Calculated properties

crystal	space group	case	method	remark	result	experiment
Zn2NCl	Pna21	-	r2SCAN	-	calculated density 4.42 g/cm3; energy above the convex hull of competing phases -106 meV/atom; cohesive energy 2.88 eV atom⁻¹	-
Al₃Mo	Immm	-	r2SCAN	-	calculated density 4.91 g/cm3; energy above the convex hull of competing phases 44 meV/atom; cohesive energy 4.41 eV atom⁻¹; density of states at the Fermi level 0.33 per eV per atom	-
TiWZrHfTe₈	C2	-	r²SCAN+rVV10	-	calculated density 7.439 g/cm3; mean distance to the closest neighbouring atom 2.789 angstrom; a-axis lattice constant 13.52 angstrom; b-axis length 7.631 angstrom; length of lattice vector c 6.587 angstrom; interaxial angle β in the conventional cell 90.22 deg	-
Bi₄TeSe₄S	R3̄m	-	r²SCAN+rVV10	-	calculated density 7.39 g/cm3; energy above the convex hull of competing phases 25 meV/atom; cohesive energy 3.05 eV atom⁻¹	-
rock-salt TaC	Fm-3m	-0.8% uniaxial strain along [110]	r2SCAN	-	calculated density 14.49 g/cm3; mean distance to the closest neighbouring atom 2.225 angstrom; minimum first-shell distance around Ta 2.225 angstrom; distance from tantalum to the furthest atom in its first coordination sphere 2.233 angstrom; average strain perpendicular to the loading direction 0.184 %	unstrained TaC (fcc, Fm-3m): density = 14.5 g/cm³
BaAgPO4	P-42c	-	HSE06	-	calculated density 4.064 g/cm3; mean distance to the closest neighbouring atom 1.813 angstrom; a-axis lattice constant 5.660 angstrom; length of lattice vector c 8.679 angstrom	-
InTi₃O	Cmcm	-	r2SCAN	-	calculated density 6.13 g/cm3; energy above the convex hull of competing phases 26 meV/atom; cohesive energy 5.13 eV atom⁻¹; density of states at the Fermi level 0.53 per eV per atom	-
amorphous Al45Si28Zr15Sr12 oxide	-	-	r²SCAN+rVV10	a learned potential made the glass	mass density (ρ) 3.393 g/cm3; Young's modulus 94.812 GPa; average coordination number of the cations 4.823; average bond length d_avg 1.959 angstrom; formation energy -3.237 eV atom⁻¹	-
SnAlGaMgN₄	P4̄2₁c	-	r2SCAN	-	calculated density 4.98 g/cm3; energy above the convex hull of competing phases 85 meV/atom; cohesive energy 4.56 eV atom⁻¹	-
orthorhombic MoRb₂O₄	Pnma	-	PBEsol	-	calculated density 3.84 g/cm3; energy above the convex hull of competing phases 7 meV/atom	density = 3.831 g/cm³ (II, orthorhombic, Pmcn setting, X-ray powder diffraction)
a-In₂O₃-Ga₂O₃ (molar ratio 73:27)	-	-	r²SCAN+rVV10	a learned potential made the glass	mass density (ρ) 6.43 g/cm3	-
FeBO₃	P6₃/mmc	-	r²SCAN+U	-	calculated density 3.31 g/cm3	FeBO3 (trigonal, R-3c): density = 4.28 g/cm³ (298 K, X-ray density)